DFT results

According to r2SCAN+rVV10, LaCuZnAs2 [Cm] has a volume of the conventional unit cell (Z = 2) of 208.7 Å³.
At the PBE0 level, K2ReH9 [P-62m] shows a cell volume V (Z = 3) of 440.3 Å³.
According to r2SCAN meta-GGA, SnNb5Se8 [C2/m] has a cell volume V (Z = 2) of 587.7 Å³.
According to r2SCAN meta-GGA, BaAuIn2Ge [I4mm] has a conventional cell volume of 259.9 Å³ and a number of atoms in the cell of 10.
According to r2SCAN meta-GGA, ZnRuO4 [P2/c] has a conventional cell volume of 127.4 Å³, a number of atoms in the cell of 12 and a volume per atom of 10.62 Å³.
At the r2SCAN meta-GGA level, La3AlBr3 [Pm-3m] shows a unit cell volume of 235.9 Å³ and a number of atoms in the cell of 7.
At the rVV10 level, CH3Cl3Sn [Pnma] shows a unit cell volume (32 atoms) of 610.2 Å³.
At the OFR2 level, BaAlCuAs2 [I-4m2] shows a cell volume V (10 atoms) of 214.9 Å³.